SnHgTl<sub>2</sub>Se<sub>4</sub> (#121)
functional: r2SCAN+rVV10
c<sub>V</sub>(298 K): 0.186 J/(g K)

TiNiF<sub>6</sub> (#148)
functional: r2SCAN+U
c<sub>V</sub>(298 K): 0.737 J/(g K)